{"formula": "Tb2OSeF2", "sg": "P63/m, hexagonal", "xc": "r²SCAN", "average vibrational frequency of the terbium atoms [cm⁻¹]": 134, "average vibrational frequency of the oxygen atoms [cm⁻¹]": 433, "average vibrational frequency of the selenium atoms [cm⁻¹]": 148, "average vibrational frequency of the fluorine atoms [cm⁻¹]": 293}
{"formula": "Hf2CoAs2", "sg": "P63/mmc, hexagonal", "xc": "r2SCAN + spin-orbit coupling", "cobalt orbital moment m_orb for S ∥ c [Bohr magnetons]": 0.026, "Co orbital magnetic moment (spin quantization axis along a) [Bohr magnetons]": 0.074}
{"formula": "Hf2Nb2WC5", "sg": "R-3m, rhombohedral", "xc": "r²SCAN", "DOS within ~0.4 eV of E_F [states/eV per atom]": 0.255, "relative energy vs. the R3m ordering with 20% heteroatomic pairs [meV/atom]": -25.20}
{"formula": "KMnCl3·2H2O", "sg": "P-1, triclinic", "xc": "HSE", "calculated minimum direct band gap [eV]": 5.08}